Calculated properties

HSE06 hybrid DFT predicts that CoPS (cobalt phosphosulphide) (Pbca) has a theoretical band gap of 1.89 eV. When CoPS (pyrite-type derivative, tetragonal) is measured, the band gap is 0.4 eV (298 K).
HSE06 hybrid DFT predicts that Cs2WOF5 (I4mm) has a theoretical band gap of 3.15 eV.
PBE0 predicts that Tl4Nb2S11 (P-1) (cell and ions relaxed in r2SCAN+rVV10) has a theoretical band gap of 2.52 eV.
HSE06 hybrid DFT predicts that Y12Si5S28 (P1) has a theoretical band gap of 2.68 eV. Experiment gives Y6Si2.5S14 (alloy, hexagonal, P63) a band gap of 2.4 eV.
r2SCAN meta-GGA predicts that HfCoSn (P-62m) has a theoretical band gap of 0.00 eV.
AM05 gives Ag2PbSnO4 (P-6m2) (pressure: 6 GPa) (remark: doubtful: the gap is so narrow that the bands may be crossed or inverted) a theoretical band gap of 0.05 eV.
HSE06+D3(BJ) predicts that AgSb2F12 (P-1) (-0.8% biaxial strain in the (001) plane) has a theoretical band gap of 0.00 eV.
HSE06 hybrid DFT gives tetragonal barium dioxide a theoretical band gap of 3.75 eV.